Ge1 Mn2 V1 (P4/mmm) was studied in r²SCAN, where its shear modulus of elasticity equals 60.9 GPa, its E equals 150 GPa, its transverse contraction ratio equals 0.23, its volumetric mass density equals 6.88 g/cm^3, its bulk modulus −V(∂P/∂V) equals 93.9 GPa and its A_U equals 2.0.
Within r²SCAN+U, Co2 La2 O6 Sr1 (C2/m) is found to have a shear modulus of elasticity of 54 GPa and an E of 138 GPa.
Within r²SCAN+U, CaNiF6 (R-3) is found to have a shear modulus of elasticity of 18.9 GPa, an E of 46.3 GPa, a transverse contraction ratio of 0.22, a volumetric mass density of 3.46 g/cm^3, a bulk modulus −V(∂P/∂V) of 26.3 GPa and an A_U of 7.0.
In3 Rb1 S5 (P2/m) was studied in r²SCAN+rVV10, where its shear modulus of elasticity equals 20.0 GPa, its E equals 52.0 GPa, its transverse contraction ratio equals 0.30, its volumetric mass density equals 4.44 g/cm^3, its bulk modulus −V(∂P/∂V) equals 42.4 GPa and its A_U equals 1.5.
Within r²SCAN, NaCuS (P63/mmc) is found to have a shear modulus of elasticity of 29 GPa and an E of 73 GPa.
Cr1 Cu1 Hf1 S4 (Imma) was studied in r²SCAN, where its shear modulus of elasticity equals 42.1 GPa, its E equals 110 GPa, its transverse contraction ratio equals 0.30, its volumetric mass density equals 5.37 g/cm^3, its bulk modulus −V(∂P/∂V) equals 91.5 GPa and its A_U equals 0.21.
La3 Y4 (I4/mmm) was studied in r²SCAN, where its shear modulus of elasticity equals 22.7 GPa, its E equals 55.0 GPa, its transverse contraction ratio equals 0.21, its volumetric mass density equals 5.13 g/cm^3, its bulk modulus −V(∂P/∂V) equals 31.8 GPa and its A_U equals 1.0.
Mn1 Ni1 O6 Te1 (P42nm) was studied in r²SCAN+U, where its shear modulus of elasticity equals 106 GPa, its E equals 272 GPa, its transverse contraction ratio equals 0.28, its volumetric mass density equals 6.05 g/cm^3, its bulk modulus −V(∂P/∂V) equals 205 GPa and its A_U equals 1.4.